{"formula": "Sc2Te3", "sg": "R-3m", "xc": "MACE-MPA-0+D3(BJ) (machine-learned potential)", "cell volume (hexagonal axes) [Å³]": 423.0, "number of formula units Z": 3, "volume per atom [Å³]": 28.20}
{"formula": "chalcostibite CuSbS2", "sg": "Pnma", "xc": "r²SCAN+rVV10", "volume of the conventional unit cell (16 atoms) [Å³]": 328.8}
{"formula": "CsSnSbTe3", "sg": "P3m1", "xc": "r²SCAN+rVV10", "volume of the unit cell (6 atoms) [Å³]": 219.5, "volume per atom [Å³]": 36.58}
{"formula": "ScMg2Pt", "sg": "Cmcm", "xc": "r²SCAN", "unit-cell volume (16 atoms) [Å³]": 319.5}